First-principles data

HgIn4Se3 in Pmn21 by r2SCAN+rVV10 => electronic density of states N(EF) with SO coupling 0.009 per eV per atom
TiTaFe2 in Fm-3m by DFT (r2SCAN) => electronic density of states N(EF) with SO coupling 0.51 per eV per atom, E_coh (SOC) 5.49 eV per atom
NaBiSn2S4 in Fmm2 by DFT (r2SCAN) => electronic density of states N(EF) with SO coupling 0.06 per eV per atom
Hf4CoCuAs2 in Pm by DFT (r2SCAN) => electronic density of states N(EF) with SO coupling 0.52 per eV per atom
Hf3NiGe3 in C2/m by DFT (r2SCAN) => electronic density of states N(EF) with SO coupling 0.43 per eV per atom
La2Pd3PtIn2 in P3m1 by DFT (r2SCAN) => electronic density of states N(EF) with SO coupling 0.47 per eV per atom
Y2PtSi in Amm2 by DFT (r2SCAN) => electronic density of states N(EF) with SO coupling 0.56 per eV per atom, E_coh (SOC) 5.60 eV per atom
RbCdSb in P4/nmm by r2SCAN+rVV10 => electronic density of states N(EF) with SO coupling 0.05 per eV per atom
Ac2Al2Ge in Cmcm by DFT (r2SCAN) => electronic density of states N(EF) with SO coupling 0.46 per eV per atom
IrPtSi2 in Pmc21 by DFT (r2SCAN) => electronic density of states N(EF) with SO coupling 0.13 per eV per atom, E_coh (SOC) 5.96 eV per atom
La2IrCu2 in C2/m by DFT (r2SCAN) => electronic density of states N(EF) with SO coupling 0.68 per eV per atom, E_coh (SOC) 4.76 eV per atom
RbPTeSe3 in C2/m by r2SCAN+rVV10 => electronic density of states N(EF) with SO coupling 0.31 per eV per atom
La8PtAu2 in C2/m by DFT (r2SCAN) => electronic density of states N(EF) with SO coupling 0.84 per eV per atom
TaRuB in Pmma by DFT (r2SCAN) => electronic density of states N(EF) with SO coupling 0.54 per eV per atom, E_coh (SOC) 7.27 eV per atom
Nb5Sb in Cmmm by DFT (r2SCAN) => electronic density of states N(EF) with SO coupling 0.79 per eV per atom
PdRhTeO6 in P-31c by DFT (r2SCAN) => electronic density of states N(EF) with SO coupling 0.15 per eV per atom